Computed values

r²SCAN+D4 run on Cl4O3 in P-1 finished: volume of the unit cell = 297.9 Å³, number of formula units Z = 2
r²SCAN run on ScCrRh4Ga2 in P4/mmm finished: volume of the unit cell (Z = 1) = 113.5 Å³
r²SCAN run on WFeNi2 in I4/mmm finished: volume of the unit cell = 95.60 Å³, number of atoms in the cell = 8
r²SCAN run on Co2Al5 in P63/mmc finished: volume of the unit cell = 377.4 Å³, number of atoms in the cell = 28
GGA-PBE run on InCrF4 in P-43m finished: volume of the unit cell = 130.7 Å³, number of atoms in the cell = 6, volume per atom = 21.78 Å³
PET-OMat-S (machine-learned potential) run on V5MoN6 in P-62m finished: volume of the unit cell = 106.4 Å³, number of atoms in the cell = 12, volume per atom = 8.868 Å³
r²SCAN run on CaGa2S3Se in P1 finished: volume of the unit cell = 170.0 Å³, number of atoms in the cell = 7
r²SCAN+U run on manganese aluminate spinel finished: volume of the unit cell = 553.3 Å³, number of atoms in the cell = 56
HSE run on dimolybdenum nitride in R-3m finished: volume of the unit cell (hexagonal axes) = 105.4 Å³, number of formula units Z = 3, volume per atom = 11.71 Å³
GGA-PBEsol run on Zr4N3 in R-3m finished: volume of the unit cell (hexagonal axes, 21 atoms) = 284.1 Å³, volume per atom = 13.53 Å³
MACE-MPA-0 (machine-learned potential) run on Ca3CdO4 in Pmmm finished: volume of the unit cell (Z = 1) = 111.6 Å³, volume per atom = 13.95 Å³
rev-vdW-DF2 run on SbH4Br in P4/nmm finished: volume of the unit cell (Z = 2) = 179.8 Å³
rMS-RPBEl run on V2MoSi2 in P4/mbm finished: volume of the unit cell = 135.0 Å³, number of formula units Z = 2, volume per atom = 13.50 Å³
vdW-DF2 run on MgZrS2 in P63/mmc finished: volume of the unit cell (8 atoms) = 153.5 Å³
r²SCAN+U run on Rb2FeSbF6 in I4/mmm finished: volume of the unit cell = 372.6 Å³, number of formula units Z = 2
PET-OMat-S (machine-learned potential) run on SnSi2O6 in C2 finished: volume of the unit cell = 267.9 Å³, number of formula units Z = 2, volume per atom = 14.89 Å³